First-principles data

compound, space group, system, functional, result
tetragonal CoTiNbO6, P42nm, -, r2SCAN+U, average volume per atom 10.3 Å³/atom
monoclinic Y2Ni2GaAl, Pm, -, r2SCAN, shortest Ni–Al distance 2.49 angstrom; shortest Ni–Ga distance 2.54 angstrom; shortest Y–Ni distance 2.82 angstrom
monoclinic BiScO4, P2/c, -, "Meep, on r2SCAN with the gap of HSE06", metalens zone efficiency at 365 nm 23.2 %
tetragonal BaMgBiF, P4/nmm, "oxygen-on-fluorine substitution (OF), in the growth that favours it most", r2SCAN+rVV10 with HSE06 band edges, defect formation enthalpy with the Fermi energy at midgap 1.63 eV